Simulation summary

trigonal NiCaSrF6 in P-31c, No. 163 | r2SCAN+U | mean Bader basin volume (Sr): 17.8 Å³ | mean Bader basin volume (Ca): 11.7 Å³ | mean Bader basin volume (Ni): 8.8 Å³ | mean Bader basin volume (F): 16.5 Å³
hexagonal MoCrSe2S2 in P-6m2, No. 187 | r2SCAN+rVV10 | mean Bader basin volume (Cr): 9.9 Å³ | mean Bader basin volume (Mo): 12.6 Å³ | mean Bader basin volume (Se): 24.2 Å³ | mean Bader basin volume (S): 21.6 Å³
monoclinic Nb3Hf2P2 in C2/m, No. 12 | r2SCAN meta-GGA | mean Bader basin volume (Hf): 15.6 Å³ | mean Bader basin volume (Nb): 17.4 Å³ | mean Bader basin volume (P): 18.9 Å³
orthorhombic TaCs5O4Cl2 in Amm2, No. 38 | r2SCAN+rVV10 | mean Bader basin volume (Cs): 36.0 Å³ | mean Bader basin volume (Ta): 12.9 Å³ | mean Bader basin volume (O): 20.7 Å³ | mean Bader basin volume (Cl): 35.2 Å³
monoclinic Ra6Te5S in C2/m, No. 12 | r2SCAN+rVV10 | mean Bader basin volume (Ra): 34.5 Å³ | mean Bader basin volume (Te): 57.7 Å³ | mean Bader basin volume (S): 43.8 Å³
monoclinic Ti2TeS2 in P2_1/m, No. 11 | r2SCAN meta-GGA | mean Bader basin volume (Ti): 10.2 Å³ | mean Bader basin volume (Te): 33.8 Å³ | mean Bader basin volume (S): 27.1 Å³
rhombohedral In2Ni3Ti2 in R-3m, No. 166 | r2SCAN meta-GGA | mean Bader basin volume (Ti): 10.4 Å³ | mean Bader basin volume (Ni): 15.7 Å³ | mean Bader basin volume (In): 20.9 Å³
CrB-type PtNd | r2SCAN meta-GGA | mean Bader basin volume (Nd): 19.7 Å³ | mean Bader basin volume (Pt): 28.5 Å³
LiThPt2Ga2 in P-3m1 | r2SCAN meta-GGA | mean Bader basin volume (Li): 3.3 Å³ | mean Bader basin volume (Th): 21.8 Å³ | mean Bader basin volume (Pt): 27.0 Å³ | mean Bader basin volume (Ga): 15.6 Å³
monoclinic ReNa2KCs2O6 in C2/m, No. 12 | r2SCAN meta-GGA | mean Bader basin volume (Cs): 34.7 Å³ | mean Bader basin volume (K): 19.4 Å³ | mean Bader basin volume (Na): 9.3 Å³ | mean Bader basin volume (Re): 8.8 Å³ | mean Bader basin volume (O): 16.6 Å³
orthorhombic CoAcC2 in Amm2, No. 38 | r2SCAN meta-GGA | mean Bader basin volume (Ac): 22.4 Å³ | mean Bader basin volume (Co): 13.5 Å³ | mean Bader basin volume (C): 11.3 Å³
cubic SnCuCoHf in F-43m, No. 216 | r2SCAN meta-GGA | mean Bader basin volume (Hf): 13.7 Å³ | mean Bader basin volume (Co): 15.3 Å³ | mean Bader basin volume (Cu): 13.6 Å³ | mean Bader basin volume (Sn): 19.0 Å³
hexagonal lanthanum oxysulphide (La2O2S) in P6_3/mmc, No. 194 | r2SCAN meta-GGA | mean Bader basin volume (La): 19.7 Å³ | mean Bader basin volume (O): 15.4 Å³ | mean Bader basin volume (S): 30.0 Å³
monoclinic MnAg5Te6 in C2/m, No. 12 | r2SCAN+rVV10 | mean Bader basin volume (Ag): 19.5 Å³ | mean Bader basin volume (Mn): 13.0 Å³ | mean Bader basin volume (Te): 30.1 Å³
monoclinic Zn3Au8 in C2/m, No. 12 | r2SCAN meta-GGA | mean Bader basin volume (Au): 18.6 Å³ | mean Bader basin volume (Zn): 11.2 Å³
cubic TiHfCaSrO6 in F-43m, No. 216 | r2SCAN meta-GGA | mean Bader basin volume (Sr): 16.2 Å³ | mean Bader basin volume (Ca): 13.1 Å³ | mean Bader basin volume (Hf): 9.4 Å³ | mean Bader basin volume (Ti): 6.5 Å³ | mean Bader basin volume (O): 13.6 Å³
rhombohedral AuIrRu2La6 in R3, No. 146 | r2SCAN meta-GGA | mean Bader basin volume (La): 28.0 Å³ | mean Bader basin volume (Ru): 33.0 Å³ | mean Bader basin volume (Ir): 34.5 Å³ | mean Bader basin volume (Au): 36.6 Å³
cubic AlFe10B3 in Fm-3m, No. 225 | r2SCAN meta-GGA | mean Bader basin volume (Fe): 11.6 Å³ | mean Bader basin volume (Al): 8.3 Å³ | mean Bader basin volume (B): 8.9 Å³
tetragonal Ir5TiSc2B2 in P4/mbm, No. 127 | r2SCAN meta-GGA | mean Bader basin volume (Sc): 9.4 Å³ | mean Bader basin volume (Ti): 8.7 Å³ | mean Bader basin volume (Ir): 19.0 Å³ | mean Bader basin volume (B): 6.8 Å³
monoclinic InPt2Mg3Ca2 in Cm, No. 8 | r2SCAN meta-GGA | mean Bader basin volume (Ca): 15.2 Å³ | mean Bader basin volume (Mg): 11.1 Å³ | mean Bader basin volume (Pt): 42.8 Å³ | mean Bader basin volume (In): 31.3 Å³
orthorhombic BiLi4Cs2Sb in Pmm2, No. 25 | r2SCAN+rVV10 | mean Bader basin volume (Cs): 45.9 Å³ | mean Bader basin volume (Li): 4.5 Å³ | mean Bader basin volume (Bi): 74.5 Å³ | mean Bader basin volume (Sb): 72.7 Å³
Cd2SnS4 in I-4 | r2SCAN+rVV10 | mean Bader basin volume (Cd): 20.2 Å³ | mean Bader basin volume (Sn): 18.4 Å³ | mean Bader basin volume (S): 29.2 Å³
rhombohedral Ge4P3 in R-3m, No. 166 | r2SCAN+rVV10 | mean Bader basin volume (Ge): 16.5 Å³ | mean Bader basin volume (P): 19.9 Å³
RaMnBi2 in I4/mmm | r2SCAN+rVV10 | mean Bader basin volume (Ra): 33.6 Å³ | mean Bader basin volume (Mn): 17.8 Å³ | mean Bader basin volume (Bi): 42.5 Å³
monoclinic InZn2TeO6 in C2/c, No. 15 | r2SCAN meta-GGA | mean Bader basin volume (Zn): 10.9 Å³ | mean Bader basin volume (In): 11.8 Å³ | mean Bader basin volume (Te): 11.4 Å³ | mean Bader basin volume (O): 13.6 Å³
orthorhombic Au4Cs5Br in Immm, No. 71 | r2SCAN meta-GGA | mean Bader basin volume (Cs): 41.3 Å³ | mean Bader basin volume (Au): 53.0 Å³ | mean Bader basin volume (Br): 49.5 Å³
monoclinic Ta2Ba3Se8 in P2, No. 3 | r2SCAN+rVV10 | mean Bader basin volume (Ba): 27.3 Å³ | mean Bader basin volume (Ta): 13.3 Å³ | mean Bader basin volume (Se): 32.2 Å³
tetragonal AuCuTl2Se4 in I-4, No. 82 | r2SCAN+rVV10 | mean Bader basin volume (Tl): 26.9 Å³ | mean Bader basin volume (Cu): 15.3 Å³ | mean Bader basin volume (Au): 27.4 Å³ | mean Bader basin volume (Se): 29.4 Å³